Calculated properties

According to r²SCAN+U, NaNiF$_4$ (P2$_1$/c) has a formation energy from the elements of -2.30 eV atom⁻¹. According to r²SCAN, MgRh$_2$Bi$_2$ (Pmmn) has an electric field gradient V$_{zz}$ at Mg of 1.01 ×10²¹ V/m², a η$_Q$(Mg) of 0.69, a magnitude of the Mg quadrupole coupling constant of 4.88 MHz and a highest-frequency Mg NQR line of 1.36 MHz. At the r²SCAN+rVV10 level, glassy 63.6HfO$_2$–15.6Ta$_2$O$_5$–20.8SiO$_2$ (mol%) (remark: a learned potential made the glass; this method failed its lab check; its conductivities tend to be low) shows a thermal conductivity at room temperature from Allen-Feldman theory of 0.673 W/m-K and a heat diffusivity at room temperature of 0.295 mm²/s. At the r²SCAN level, Sr$_6$CdSn(BO$_3$)$_6$ (R$\bar{3}$) (at 300 K) shows a cutoff frequency for 50% of the phonon heat transport in 100 nm grains of 52 1/cm and a cutoff frequency for 90% of the phonon heat transport in 100 nm grains of 136 1/cm. According to r²SCAN, UCoAl (P$\bar{6}$2m) has an electric field gradient V$_{zz}$ at Al of -0.83 ×10²¹ V/m², a η$_Q$(Al) of 0.52, a magnitude of the Al quadrupole coupling constant of 2.93 MHz and a highest-frequency Al NQR line of 0.840 MHz. At the GW (G0W0@r²SCAN) level, ScAl$_7$N$_8$ (Cm) shows a QP weight at the VBM of 0.79 and a Z$_{CBM}$ of 0.83. At the r²SCAN+rVV10 level, KLiUTe3 (Cmcm) shows a ⟨V$_{Bader}$⟩(K) of 22.7 Å3, a ⟨V$_{Bader}$⟩(Li) of 3.7 Å3, a ⟨V$_{Bader}$⟩(U) of 22.9 Å3 and a ⟨V$_{Bader}$⟩(Te) of 49.0 Å3. According to r²SCAN, Ta$_3$W$_4$Nb (Pmm2) has a room-temperature resistivity of 69.7 μΩ-cm. According to r²SCAN+U, cobalt dioxide (C2/m) has a distance between the nearest cobalt and oxygen atoms of 1.80 Å. At the r²SCAN+rVV10 level, Bi$_6$MnTe$_{10}$ (R$\bar{3}$m) (at 300 K) shows a median mean free path Λ of thermal energy carriers of 19 nm, a median speed of heat-carrying phonons of 1.2 km/s and a κ-weighted median phonon relaxation time of 15 ps. According to r²SCAN, BaGa(BO$_3$)F$_2$ (P6$_3$/m) has a dominant Raman mode frequency of 480 1/cm, a percentage contribution of the strongest mode to the total integrated Raman intensity of 61, a scattering efficiency per unit path length and solid angle of the strongest Raman peak of 72 ×10⁻⁹ per cm per sr, a total Raman scattering efficiency S of 120 ×10⁻⁹ per cm per sr and a mean ε$_∞$ of 2.83. At the r²SCAN level, zinc orthovanadate (P$\bar{1}$) shows a softest optical mode frequency at q = 0 (negative if unstable) of 61.71 1/cm. According to PBEsol, Zr$_2$NbC$_2$N (Immm) has a magnetization M of 0.00 Bohr magnetons per atom. According to r²SCAN, Ba$_2$CuF$_6$ (Cmce) has a distance to the convex hull of 0.0 meV atom⁻¹, an atomisation energy per atom of 4.91 eV atom⁻¹ and a volumetric mass density of 5.51 g/cc. At the r²SCAN+U level, YNi$_4$Au$_3$O$_{12}$ (Im$\bar{3}$) shows an O 2p orbital occupancy per atom of 5.0 and an occupied O 2p band center relative to the Fermi level of -3.49 eV. According to r²SCAN shifted to the HSE06 gap, Cs$_2$(UO$_2$)$_2$(SO$_4$)$_3$ (P$\bar{4}$2$_1$m) has a long-wavelength index of refraction of 1.69, an ε$_∞$ of 2.84, a RI at 589 nm of 1.71, a birefringence Δn at long wavelengths of 0.034, a birefringence value (Δn) at λ = 589 nm of 0.030 and an Abbe coefficient of 34. Experimentally, it has a refractive index of 1.615 (at 589 nm, least principal value). At the r²SCAN level, Na$_2$CuPt$_2$O$_6$ (C2/m) shows a distance to the convex hull of 0.0 meV atom⁻¹, an atomisation energy per atom of 4.18 eV atom⁻¹, a volumetric mass density of 7.50 g/cc and a formation energy with SOC of -1.065 eV atom⁻¹. According to r²SCAN, Ca$_3$Ag$_8$Zn (R3m) has an interband ε$_2$ at 0.5 eV of 128, an interband ε$_2$ at 0.75 eV of 48, an interband ε$_2$ at 1 eV of 26, an interband ε$_2$ at 1.25 eV of 16, an interband ε$_2$ at 1.5 eV of 10 and an interband ε$_2$ at 2 eV of 6.3. According to r²SCAN, SrMg$_2$N$_2$ (P$\bar{3}$m1) has a distance to the convex hull of 0.0 meV atom⁻¹, an atomisation energy per atom of 3.83 eV atom⁻¹ and a volumetric mass density of 3.80 g/cc. At the r²SCAN level, Mg$_5$Pd$_6$Cu (Immm) shows a perceptual lightness L* of 82, a redness (a*) of 3, a b* (CIELAB color) of 5 and a C* of 6. According to rev-vdW-DF2, PtN$_2$O$_2$ (R$\bar{3}$m) (+2.4% uniaxial strain along [1-100]) has a cell volume per atom of 13.8 A^3/atom. According to HSE06, BaWO$_3$F$_2$ (Pmn2$_1$) has a magnetization M of 0.00 Bohr magnetons per atom. At the r²SCAN+U and HSE06 level, Ba$_7$MnFe$_6$F$_{34}$ (C2/m) shows a ν of the strongest IR band of 444 1/cm, an intensity of the strongest IR band of 1757 km/mol, a total infrared intensity of 13904 km/mol and a wavenumber of the highest-lying longitudinal polar phonon of 584 1/cm. At the r²SCAN level, BeCdGe$_2$As$_4$ (I$\bar{4}$) (at 600 K) shows a median mean free path Λ of thermal energy carriers of 130 nm, a median speed of heat-carrying phonons of 2.3 km/s and a κ-weighted median phonon relaxation time of 49 ps. According to SevenNet-0 (machine-learned potential), SrInGeH (P3m1) (remark: without LO-TO splitting) has a highest Γ-point phonon frequency of 736 1/cm. At the r²SCAN shifted to the HSE06 gap level, Sm$_3$IrO$_7$ (Pm) (remark: 4f levels left out) shows a calculated absorption onset relative to the band gap of 0.04 eV, a direct optical absorption onset E$_{onset}$ at 10 μm⁻¹ of 2.41 eV, an absorption coefficient at 589 nm from direct transitions of 6.5 per μm and an ideal PCE at 0.5 μm absorber thickness (direct transitions only) of 29.4 %. At the r²SCAN+rVV10 level, ZnIn2Se2S2 (C2) shows a bulk modulus B of 40 GPa. According to r²SCAN, Zn$_3$GaAl$_3$ (P6$_3$/m) has a distance between the nearest zinc and aluminum atoms of 2.70 Å and a distance between the nearest gallium and aluminum atoms of 2.77 Å. According to SevenNet-0 (machine-learned potential), Ti$_3$TaN (Pm$\bar{3}$m) has a softest optical mode frequency at q = 0 (negative if unstable) of 104.9 1/cm. At the PBEsol level, Pd$_3$Sn$_2$S$_2$ (R$\bar{3}$m) shows a room-temperature resistivity of 100.4 μΩ-cm. According to r²SCAN+rVV10, the (101) face of AgC$_2$O$_2$ (P2$_1$/c) has a surface energy σ of 0.39 J m⁻². At the HSE06 with spin–orbit coupling level, In0.1875Al0.125Ga0.6875As0.125P0.875/In0.9375Al0.0625P on AlAs(001) shows a conduction band offset of In$_{0.9375}$Al$_{0.0625}$P with respect to In$_{0.1875}$Al$_{0.125}$Ga$_{0.6875}$As$_{0.125}$P$_{0.875}$ of -0.273 eV, a valence band offset of In$_{0.1875}$Al$_{0.125}$Ga$_{0.6875}$As$_{0.125}$P$_{0.875}$ with respect to In$_{0.9375}$Al$_{0.0625}$P of 0.000 eV, a calculated bandgap of In$_{0.1875}$Al$_{0.125}$Ga$_{0.6875}$As$_{0.125}$P$_{0.875}$ of 1.846 eV and a calculated bandgap of In$_{0.9375}$Al$_{0.0625}$P of 1.574 eV.